Calculated properties

DFT-PBEsol run on RbKZnTe (F-43m), on the lattice of RbKHgTe finished: effective mass of electrons = 0.38 m₀
r2SCAN+rVV10 run on Bi2Ba5O2 (P4/mmm, No. 123) finished: effective mass of electrons = 0.26 m₀